Calculated properties

We ran PBEsol+DMFT on tetragonal Co₂ZrSi₂ (I4/mmm) (-1.5% biaxial strain in the (100) plane) and found that its Sommerfeld coefficient is 8.275 mJ/(mol K²).

We ran DFT-r2SCAN on orthorhombic Ti₃ZnO (Cmcm) and found that its energy above the convex hull is 0.0 meV per atom, its atomisation energy per atom is 4.98 eV/atom, its electronic DOS g(EF) is 0.62 per eV per atom, its band-structure Sommerfeld coefficient γ_band is 7.25 mJ/(mol K²) and its density is 5.58 g/cc.